Within r2SCAN, AgSnTeO6 in C2/c, No. 15 is found to have a first moment of the normalized silver partial phonon density of states of 132 1/cm, a first moment of the normalized tin partial phonon density of states of 201 1/cm, a first moment of the normalized tellurium partial phonon density of states of 246 1/cm and a first moment of the normalized oxygen partial phonon density of states of 458 1/cm.
Within r2SCAN, ZnIn6Ga3 in P2_1/c, No. 14 is found to have an electric field gradient Vzz at Zn of -1.43 ×10²¹ V/m², a η of the EFG at Zn of 0.13, an absolute value of the nuclear quadrupole coupling constant of zinc of 4.21 MHz and a maximum zinc nuclear quadrupole resonance (NQR) frequency of 1.26 MHz.